Within DFT (r2SCAN), SrCu (space group R-3m, rhombohedral) is found to have a unit cell volume (hexagonal axes, Z = 6) of 373.7 Å³.
Within DFT (r2SCAN), PdPaS3 (space group P21/c, monoclinic) is found to have a unit cell volume (20 atoms) of 446.4 Å³.
Within hybrid DFT (HSE06), CdHg3S3Se (space group R3m, rhombohedral) is found to have a unit cell volume (hexagonal axes, 24 atoms) of 640.3 Å³.
Within r²SCAN+rVV10, MgInGaTe4 (space group R3m, rhombohedral) is found to have a unit cell volume (hexagonal axes) of 676.2 Å³ and a number of formula units Z of 3.
Within optB88-vdW, B19 NbPt is found to have a unit cell volume (Z = 2) of 65.96 Å³ and a volume per atom of 16.49 Å³.
Na2TiO3 (space group C2/c, monoclinic) was studied in SevenNet-l3i5 (machine-learned potential), where its unit cell volume (24 atoms) equals 329.4 Å³ and its volume per atom equals 13.72 Å³.
Cu3Al3SiSe8 (space group P-4, tetragonal) was studied in DFT (r2SCAN), where its unit cell volume (15 atoms) equals 334.5 Å³.
alpha-Zn3V2O8 was studied in DFT-PBE, where its unit cell volume (52 atoms) equals 603.2 Å³ and its volume per atom equals 11.60 Å³.
Within DFT-PBEsol, HfZrNb2Si4 (space group Pmmm) is found to have a unit cell volume of 130.5 Å³ and a number of atoms in the cell of 8.
CaRuO4 (space group I41/amd, tetragonal) was studied in DFT (r2SCAN), where its unit cell volume (Z = 4) equals 355.2 Å³ and its volume per atom equals 14.80 Å³.
Cu2Ga2Te3S (space group Pc, monoclinic) was studied in r²SCAN+rVV10, where its unit cell volume equals 393.0 Å³, its number of formula units Z equals 2 and its volume per atom equals 24.56 Å³.
Within DFT (r2SCAN), Mg3Pd2Au2 (space group C2/m, monoclinic) is found to have a unit cell volume of 231.6 Å³, a number of formula units Z of 2 and a volume per atom of 16.54 Å³.